First-principles data

Calculations on Y2Sc5N7 [R-3m] (under biaxial strain of -2.25% in the (0001) plane, other dimensions fixed) with PET-OMAD-S (machine-learned potential) yield a strain energy E_s of 19.17 meV/atom and a ⟨σ_∥⟩ (tension positive) of -11.89 GPa.